Computed values

Task: estimate the r²SCAN result for Hf3Ga2Al4 (C2/m).
Answer: electrons per atom (filled shells, Hf 5d) 3.2, band centre from the Fermi level (filled shells, Hf 5d) -2.15 eV, electrons per atom (filled shells, Ga 4s) 1.0, band centre from the Fermi level (filled shells, Ga 4s) -6.96 eV, electrons per atom (filled shells, Ga 4p) 2.3 and band centre from the Fermi level (filled shells, Ga 4p) -3.28 eV

Task: estimate the r2SCAN+rVV10 result for Ba2Ag3ZnSb4 (P-4m2).
Answer: electrons per atom (filled shells, Sb 5s) 1.8, band centre from the Fermi level (filled shells, Sb 5s) -9.53 eV, electrons per atom (filled shells, Sb 5p) 4.2 and band centre from the Fermi level (filled shells, Sb 5p) -2.92 eV

Q: What does r²SCAN give for NaLiRuCl6 (P-31c)?
A: The electrons per atom (filled shells, Ru 4d) is 6.2, the band centre from the valence band top (filled shells, Ru 4d) is -3.43 eV, the electrons per atom (filled shells, Cl 3p) is 5.4 and the band centre from the valence band top (filled shells, Cl 3p) is -2.71 eV.

Task: estimate the r²SCAN result for CrRh5Ga4 (Pmmm).
Answer: electrons per atom (filled shells, Cr 3d) 4.8, band centre from the Fermi level (filled shells, Cr 3d) -1.90 eV, electrons per atom (filled shells, Rh 4d) 8.4, band centre from the Fermi level (filled shells, Rh 4d) -3.04 eV, electrons per atom (filled shells, Ga 4s) 1.0 and band centre from the Fermi level (filled shells, Ga 4s) -8.12 eV

Task: estimate the r2SCAN+rVV10 result for Rb2K3NaBr6 (C2/m).
Answer: electrons per atom (filled shells, Rb 4p) 6.0, band centre from the valence band top (filled shells, Rb 4p) -8.66 eV, electrons per atom (filled shells, K 3p) 6.0, band centre from the valence band top (filled shells, K 3p) -11.51 eV, electrons per atom (filled shells, Br 4p) 5.8 and band centre from the valence band top (filled shells, Br 4p) -0.53 eV

Task: estimate the r²SCAN result for Zr4C2BiP (P-6m2).
Answer: electrons per atom (filled shells, Zr 4d) 2.9, electrons per atom (filled shells, C 2p) 3.3, band centre from the Fermi level (filled shells, C 2p) -3.20 eV, electrons per atom (filled shells, Bi 6s) 1.7, band centre from the Fermi level (filled shells, Bi 6s) -11.71 eV and electrons per atom (filled shells, Bi 6p) 3.4

Task: estimate the r2SCAN+U result for nickelblödite (Na2Ni(SO4)2·4H2O).
Answer: electrons per atom (filled shells, Ni 3d) 8.2, band centre from the valence band top (filled shells, Ni 3d) -2.00 eV, electrons per atom (filled shells, H 1s) 0.4, band centre from the valence band top (filled shells, H 1s) -7.13 eV, electrons per atom (filled shells, S 3p) 1.2 and band centre from the valence band top (filled shells, S 3p) -5.94 eV

Task: estimate the r²SCAN result for Hg2Zn2O2(SO4)2·H2O (Pbcm).
Answer: electrons per atom (filled shells, Hg 5d) 9.7, band centre from the valence band top (filled shells, Hg 5d) -4.88 eV, electrons per atom (filled shells, Zn 3d) 10, band centre from the valence band top (filled shells, Zn 3d) -3.92 eV, electrons per atom (filled shells, H 1s) 0.4 and band centre from the valence band top (filled shells, H 1s) -7.41 eV

Task: estimate the r2SCAN+rVV10 result for Rb3Dy3US8 (R-3m).
Answer: electrons per atom (filled shells, Rb 4p) 6.0, band centre from the valence band top (filled shells, Rb 4p) -11.42 eV, electrons per atom (filled shells, Dy 5d) 1.8, electrons per atom (filled shells, U 6d) 2.4, electrons per atom (filled shells, U 5f) 2.8 and band centre from the valence band top (filled shells, U 5f) -0.88 eV

Task: estimate the r²SCAN result for La3YIn2 (Pmc2_1).
Answer: electrons per atom (filled shells, La 5d) 2.2, band centre from the Fermi level (filled shells, La 5d) -1.30 eV, electrons per atom (filled shells, La 4f) 0.1, band centre from the Fermi level (filled shells, La 4f) -0.75 eV, electrons per atom (filled shells, Y 4d) 1.8 and band centre from the Fermi level (filled shells, Y 4d) -1.17 eV

Task: estimate the r2SCAN+rVV10 result for C10H22Cl6Ga2Se2 (P-1).
Answer: electrons per atom (filled shells, Ga 4s) 0.9, band centre from the valence band top (filled shells, Ga 4s) -7.33 eV, electrons per atom (filled shells, Ga 4p) 1.5, electrons per atom (filled shells, C 2p) 3.3, electrons per atom (filled shells, H 1s) 0.7 and band centre from the valence band top (filled shells, H 1s) -3.96 eV

Task: estimate the r2SCAN+rVV10 result for C7H13BCl3NTi (P21).
Answer: electrons per atom (filled shells, B 2p) 1.7, band centre from the valence band top (filled shells, B 2p) -3.78 eV, electrons per atom (filled shells, C 2p) 3.1, band centre from the valence band top (filled shells, C 2p) -4.69 eV, electrons per atom (filled shells, Cl 3p) 5.4 and band centre from the valence band top (filled shells, Cl 3p) -2.84 eV

Task: estimate the r²SCAN result for Y2Mn3RuGe4 (P-4m2).
Answer: electrons per atom (filled shells, Y 4d) 2.1, band centre from the Fermi level (filled shells, Y 4d) -2.83 eV, electrons per atom (filled shells, Mn 3d) 5.6, band centre from the Fermi level (filled shells, Mn 3d) -3.24 eV, electrons per atom (filled shells, Ru 4d) 7.5 and band centre from the Fermi level (filled shells, Ru 4d) -2.63 eV

Task: estimate the r2SCAN+rVV10 result for ordered BiSb0.5As1.5 (Pmmn).
Answer: electrons per atom (filled shells, Sb 5p) 2.8, band centre from the Fermi level (filled shells, Sb 5p) -3.93 eV, electrons per atom (filled shells, As 4s) 1.8, band centre from the Fermi level (filled shells, As 4s) -10.75 eV, electrons per atom (filled shells, As 4p) 3.6 and band centre from the Fermi level (filled shells, As 4p) -3.03 eV

Task: estimate the r2SCAN+rVV10 result for C10H8F3NO3S (P2_1).
Answer: electrons per atom (filled shells, C 2p) 2.6, band centre from the valence band top (filled shells, C 2p) -4.67 eV, electrons per atom (filled shells, H 1s) 0.7, band centre from the valence band top (filled shells, H 1s) -5.09 eV, electrons per atom (filled shells, O 2p) 4.6 and band centre from the valence band top (filled shells, O 2p) -3.54 eV

Q: What does r²SCAN give for RaSr3Pb2 (Pmc2_1)?
A: The electrons per atom (filled shells, Pb 6s) is 1.8, the band centre from the valence band top (filled shells, Pb 6s) is -7.79 eV, the electrons per atom (filled shells, Pb 6p) is 4.4 and the band centre from the valence band top (filled shells, Pb 6p) is -0.91 eV.

Task: estimate the r²SCAN result for Cu4O3 (I41/amd).
Answer: electrons per atom (filled shells, Cu 3d) 9.4, band centre from the valence band top (filled shells, Cu 3d) -2.40 eV, electrons per atom (filled shells, O 2p) 5.2 and band centre from the valence band top (filled shells, O 2p) -5.01 eV

Q: What does r²SCAN give for LaNi2Si (Cmcm)?
A: The electrons per atom (filled shells, La 5d) is 2.3, the band centre from the Fermi level (filled shells, La 5d) is -2.65 eV, the electrons per atom (filled shells, La 4f) is 0.2, the band centre from the Fermi level (filled shells, La 4f) is -1.86 eV, the electrons per atom (filled shells, Ni 3d) is 8.9 and the band centre from the Fermi level (filled shells, Ni 3d) is -2.11 eV.

Q: What does r²SCAN give for Ni3Zn2Ge (P-3m1)?
A: The electrons per atom (filled shells, Ge 4p) is 3.5 and the band centre from the Fermi level (filled shells, Ge 4p) is -4.76 eV.

Q: What does r²SCAN give for Y2Rh5CuB2 (P4/mbm)?
A: The electrons per atom (filled shells, B 2p) is 2.4 and the band centre from the Fermi level (filled shells, B 2p) is -4.08 eV.

Task: estimate the r2SCAN+U result for Fe2InSnO6 (P1).
Answer: electrons per atom (filled shells, Fe 3d) 5.9, band centre from the valence band top (filled shells, Fe 3d) -5.13 eV, electrons per atom (filled shells, In 5s) 0.5, band centre from the valence band top (filled shells, In 5s) -6.68 eV, electrons per atom (filled shells, In 5p) 0.7 and band centre from the valence band top (filled shells, In 5p) -5.16 eV

Task: estimate the r²SCAN result for Ti5RuZn4 (P4/mmm).
Answer: electrons per atom (filled shells, Ti 3d) 3.1, band centre from the Fermi level (filled shells, Ti 3d) -1.66 eV, electrons per atom (filled shells, Ru 4d) 7.4, band centre from the Fermi level (filled shells, Ru 4d) -3.07 eV, electrons per atom (filled shells, Zn 3d) 9.9 and band centre from the Fermi level (filled shells, Zn 3d) -7.35 eV

Q: What does r2SCAN+U give for CuFeV2O7 (C2)?
A: The electrons per atom (filled shells, Cu 3d) is 9.6, the band centre from the valence band top (filled shells, Cu 3d) is -0.92 eV, the electrons per atom (filled shells, Fe 3d) is 5.6, the band centre from the valence band top (filled shells, Fe 3d) is -7.52 eV, the electrons per atom (filled shells, V 3d) is 2.9 and the band centre from the valence band top (filled shells, V 3d) is -5.37 eV.

Task: estimate the r2SCAN+rVV10 result for C23H40N2O5 (P1).
Answer: electrons per atom (filled shells, C 2p) 2.9, band centre from the valence band top (filled shells, C 2p) -4.28 eV, electrons per atom (filled shells, H 1s) 0.7, band centre from the valence band top (filled shells, H 1s) -4.85 eV, electrons per atom (filled shells, O 2p) 4.6 and band centre from the valence band top (filled shells, O 2p) -3.15 eV

Task: estimate the r²SCAN result for La2Pd2GeSb (P-6m2).
Answer: electrons per atom (filled shells, Sb 5p) 3.7 and band centre from the Fermi level (filled shells, Sb 5p) -2.61 eV

Task: estimate the r²SCAN result for Ti2Nb2VB6 (Cmmm).
Answer: electrons per atom (filled shells, Ti 3d) 2.8, band centre from the Fermi level (filled shells, Ti 3d) -1.88 eV, electrons per atom (filled shells, Nb 4d) 4.2, band centre from the Fermi level (filled shells, Nb 4d) -2.81 eV, electrons per atom (filled shells, V 3d) 3.8 and band centre from the Fermi level (filled shells, V 3d) -2.65 eV

Task: estimate the r²SCAN result for Cr2MnZnN (Amm2).
Answer: electrons per atom (filled shells, N 2p) 4.3 and band centre from the Fermi level (filled shells, N 2p) -6.21 eV

Q: What does r²SCAN give for Nd2Re3Si5 (P4/mnc)?
A: The electrons per atom (filled shells, Nd 5d) is 2.4, the band centre from the Fermi level (filled shells, Nd 5d) is -2.84 eV, the electrons per atom (filled shells, Re 5d) is 6.2, the band centre from the Fermi level (filled shells, Re 5d) is -2.64 eV, the electrons per atom (filled shells, Si 3p) is 2.7 and the band centre from the Fermi level (filled shells, Si 3p) is -3.85 eV.

Task: estimate the r²SCAN result for ZrNiRuIn (F-43m).
Answer: electrons per atom (filled shells, Zr 4d) 3.0, band centre from the Fermi level (filled shells, Zr 4d) -2.75 eV, electrons per atom (filled shells, Ni 3d) 8.8, band centre from the Fermi level (filled shells, Ni 3d) -2.35 eV, electrons per atom (filled shells, Ru 4d) 7.5 and band centre from the Fermi level (filled shells, Ru 4d) -2.28 eV

Task: estimate the r2SCAN+rVV10 result for C3H10N2O2 (Pna21).
Answer: electrons per atom (filled shells, C 2p) 2.6, band centre from the valence band top (filled shells, C 2p) -5.11 eV, electrons per atom (filled shells, H 1s) 0.5, band centre from the valence band top (filled shells, H 1s) -5.45 eV, electrons per atom (filled shells, O 2p) 4.8 and band centre from the valence band top (filled shells, O 2p) -2.55 eV

Q: What does r²SCAN give for Zr5CuIn4 (P4/mmm)?
A: The electrons per atom (filled shells, In 5p) is 2.3 and the band centre from the Fermi level (filled shells, In 5p) is -2.82 eV.

Q: What does r2SCAN+rVV10 give for bromine(I) chloride (Cmcm)?
A: The electrons per atom (filled shells, Br 4p) is 4.9, the band centre from the valence band top (filled shells, Br 4p) is -2.05 eV, the electrons per atom (filled shells, Cl 3p) is 5.1 and the band centre from the valence band top (filled shells, Cl 3p) is -2.89 eV.